Simulation summary

SrGeN2 (space group I-42d, No. 122); r²SCAN; elastic stiffness constant C11 278 GPa; elastic stiffness constant C12 74.1 GPa; elastic stiffness constant C13 87.2 GPa; elastic stiffness constant C33 121 GPa; elastic stiffness constant C44 78.8 GPa; elastic stiffness constant C66 39.2 GPa
CuB2S4O16 (space group P-1, No. 2); r²SCAN; elastic stiffness constant C11 36.1 GPa; elastic stiffness constant C12 18.1 GPa; elastic stiffness constant C13 16.3 GPa; elastic stiffness constant C22 90.8 GPa; elastic stiffness constant C23 31.9 GPa; elastic stiffness constant C33 66.4 GPa
Ba5Rh2Zn5 (space group C2/m); r²SCAN; elastic stiffness constant C44 12.1 GPa; elastic stiffness constant C55 11.5 GPa; elastic stiffness constant C66 12.9 GPa; elastic stiffness constant C15 2.4 GPa; elastic stiffness constant C25 1.4 GPa; elastic stiffness constant C35 3.0 GPa
NdRh2Si2 (space group I4/mmm); r²SCAN; elastic stiffness constant C11 259 GPa; elastic stiffness constant C12 129 GPa; elastic stiffness constant C13 94.7 GPa; elastic stiffness constant C33 218 GPa; elastic stiffness constant C44 104 GPa; elastic stiffness constant C66 130 GPa
SrZnInGa2 (space group Imm2); r²SCAN; elastic stiffness constant C11 90.3 GPa; elastic stiffness constant C12 32.0 GPa; elastic stiffness constant C13 34.7 GPa; elastic stiffness constant C22 90.2 GPa; elastic stiffness constant C23 33.5 GPa; elastic stiffness constant C33 113 GPa
calcium orthosilicate (Ca2SiO4) (space group P21/m, No. 11); r²SCAN; elastic stiffness constant C11 172 GPa; elastic stiffness constant C12 37.9 GPa; elastic stiffness constant C13 71.3 GPa; elastic stiffness constant C22 103 GPa; elastic stiffness constant C23 47.3 GPa; elastic stiffness constant C33 185 GPa
MoRh4Pt3 (space group I4/mmm, No. 139); r²SCAN; elastic stiffness constant C11 420 GPa; elastic stiffness constant C12 218 GPa; elastic stiffness constant C13 203 GPa; elastic stiffness constant C33 411 GPa; elastic stiffness constant C44 146 GPa; elastic stiffness constant C66 174 GPa
Ba2Zn2P2O (space group C2/m, No. 12); r²SCAN; elastic stiffness constant C44 34.3 GPa; elastic stiffness constant C55 38.2 GPa; elastic stiffness constant C66 33.0 GPa; elastic stiffness constant C15 0.8 GPa; elastic stiffness constant C25 10.4 GPa; elastic stiffness constant C35 -1.2 GPa
SrCoTeO6 (space group C2, No. 5); r2SCAN+U; elastic stiffness constant C44 42.9 GPa; elastic stiffness constant C55 44.4 GPa; elastic stiffness constant C66 66.9 GPa; elastic stiffness constant C15 18.1 GPa; elastic stiffness constant C25 -19.1 GPa; elastic stiffness constant C35 0.8 GPa
C4H4Br2CuN8O6 (space group P21/c, No. 14); r2SCAN+rVV10; elastic stiffness constant C46 -3.4 GPa
Sr2Pt2In (space group C2/c, No. 15); r²SCAN; elastic stiffness constant C44 27.5 GPa; elastic stiffness constant C55 34.4 GPa; elastic stiffness constant C66 31.5 GPa; elastic stiffness constant C15 -9.6 GPa; elastic stiffness constant C25 1.6 GPa; elastic stiffness constant C35 -6.1 GPa
BaIrZn3 (space group Pm-3m); r²SCAN; elastic stiffness constant C11 183 GPa; elastic stiffness constant C12 23.0 GPa; elastic stiffness constant C44 10.6 GPa